| formula | symmetry | functional | result |
|---|---|---|---|
| L12 Ir3Ti | Pm-3m | TPSS | volume of the conventional unit cell 57.42 Å³; number of formula units Z 1 |
| W2S3Te | Pmn21 | PBE+D3(BJ) | unit cell volume 230.1 Å³; number of formula units Z 2 |
| PbCdSTe | R3m | HSE | unit cell volume (hexagonal axes, Z = 3) 402.2 Å³ |
| Br6Na2PbSr | R3 | PET-OMAD-S (machine-learned potential) | volume of the unit cell (hexagonal axes, 30 atoms) 988.3 Å³ |
| ThCr2Si2-type SrCo2Si2 | I4/mmm | GGA-PBE | unit-cell volume (10 atoms) 166.3 Å³ |
| PtSi2 | Fm-3m | GGA-PBEsol | volume of the conventional unit cell (Z = 4) 190.9 Å³ |
| NbNi12Sb2Zr | I4/mmm | HSE | volume of the conventional unit cell (Z = 2) 397.0 Å³ |
| LiNaNbO6Ta | R3 | MACE-MPA-0 (machine-learned potential) | unit cell volume (hexagonal axes, 30 atoms) 355.3 Å³; volume per atom 11.84 Å³ |
| P4S3 | R3m | r²SCAN+rVV10 | volume of the unit cell (hexagonal axes, Z = 3) 505.1 Å³ |
| Li2MgS4Si | Pnma | r²SCAN | conventional cell volume (32 atoms) 635.8 Å³; volume per atom 19.87 Å³ |
| Hf2NiAl3 | R-3m | r²SCAN | cell volume (hexagonal axes) 290.0 Å³; number of formula units Z 3 |
| Co2LaMgSb2 | P-3m1 | MS0 | cell volume V (Z = 1) 117.1 Å³ |
| CrHf2Ir | P4/mmm | MACE-MPA-0 (machine-learned potential) | volume of the unit cell 68.29 Å³; number of formula units Z 1; volume per atom 17.07 Å³ |
| AlIn3 | P4/mmm | optB86b-vdW | volume of the conventional unit cell 97.28 Å³; number of atoms in the cell 4 |
| In2STe2 | Cm | r²SCAN | unit-cell volume 340.5 Å³; number of formula units Z 2; volume per atom 34.05 Å³ |
| As2SSe2 | R-3m | r²SCAN+D3(BJ) | unit-cell volume (hexagonal axes, Z = 3) 330.2 Å³ |
| KB2TaO6 | R-3 | SevenNet-l3i5 (machine-learned potential) | unit-cell volume (hexagonal axes, 30 atoms) 395.2 Å³; volume per atom 13.17 Å³ |
| Mg2NCl | R-3m | r²SCAN+rVV10 | unit cell volume (hexagonal axes) 165.7 Å³; number of atoms in the cell 12 |
| Zr4V2In3C3 | C2/c | r²SCAN | unit cell volume (48 atoms) 793.9 Å³ |
| Cu2As | Fm-3m | GGA-PBEsol | volume of the unit cell 178.5 Å³; number of atoms in the cell 12 |
| BiCe2N | P4/nmm | r²SCAN | unit-cell volume (Z = 2) 209.2 Å³; volume per atom 26.15 Å³ |
| Ba3Ge2S2Sr3 | P-4m2 | PET-OMat-S (machine-learned potential) | unit cell volume (10 atoms) 389.4 Å³ |
| spinel Li2MoO4 | - | HSE | unit cell volume 599.8 Å³; number of atoms in the cell 56; volume per atom 10.71 Å³ |
| MgSc4Al5 | P4/mmm | GGA-PBEsol | unit-cell volume 188.1 Å³; number of atoms in the cell 10 |
| C40 NbSi2 | - | GGA-PBEsol | volume of the conventional unit cell 129.4 Å³; number of atoms in the cell 9; volume per atom 14.38 Å³ |
| Ba2O4Ta | I4/mmm | r²SCAN | volume of the conventional unit cell (Z = 2) 224.1 Å³ |
| AgPt3 | P-6m2 | r²SCAN+rVV10 | unit cell volume (4 atoms) 62.40 Å³; volume per atom 15.60 Å³ |
| RbNaPtC2 | P3m1 | rSCAN | unit cell volume (Z = 1) 115.9 Å³ |
| CO2Ti2 | I4/mmm | r²SCAN+rVV10 | unit cell volume (Z = 2) 125.7 Å³ |
| Co2Fe8Si | C2/m | r²SCAN | cell volume 252.3 Å³; number of atoms in the cell 22 |
| Co2FeNi2Y | Cmmm | r²SCAN | unit cell volume (Z = 2) 166.2 Å³ |
| Hg4O5Sc2 | C2/m | r²SCAN | volume of the conventional unit cell (22 atoms) 364.5 Å³ |